DFT results

r2SCAN meta-GGA gives CaScNi2Si4 in Amm2, no. 38 an elastic tensor component C44 of 57.8 GPa, an elastic tensor component C55 of 84.5 GPa and an elastic tensor component C66 of 62.5 GPa. r2SCAN meta-GGA predicts that Sr2MgIr4Ga3 in P-4m2, no. 115 has an interband ε_2 at 0.5 eV of 64, an interband ε_2 at 0.75 eV of 42, an interband ε_2 at 1 eV of 31, an interband ε_2 at 1.25 eV of 23, an interband ε_2 at 1.5 eV of 23 and an interband ε_2 at 2 eV of 21. r2SCAN meta-GGA gives Zr3Ni4Sb2As2 in I-42m, no. 121 a shear modulus μ of 67.3 GPa, a Young's modulus (Y) of 170 GPa, a Poisson's ratio σ of 0.27, a mass per unit volume of 7.25 g cm⁻³, a B of 122 GPa and a universal elastic anisotropy (A_U) of 0.02. r2SCAN meta-GGA predicts that In2STeSe in Cc, no. 9 has a ΔE_f of -0.61 eV/atom. r2SCAN meta-GGA predicts that Ca3RhO6 in R-3, no. 148 has an E above hull of 35 meV per atom, a crystal binding energy relative to isolated atoms of 5.11 eV/atom and a mass per unit volume of 3.87 g cm⁻³. r2SCAN+rVV10 predicts that tetrafluorobenzoquinone in P21/c, no. 14 has an E above hull of 407 meV per atom, a crystal binding energy relative to isolated atoms of 5.41 eV/atom and a mass per unit volume of 2.17 g cm⁻³. r2SCAN meta-GGA predicts that NaTaF6 in P42/mcm has a calculated band-gap energy of 6.85 eV. r2SCAN+U gives SrMo3(BO3)4 in P1, no. 1 a Pugh ratio (K/G) of 3.05, a longitudinal wave speed c_L of 7.14 km/s, a shear sound velocity of 3.41 km/s, a mean sound velocity v_m of 3.84 km/s, a T_Debye of 511 K and a glass limit of κ_lat of 1.6 W/m-K.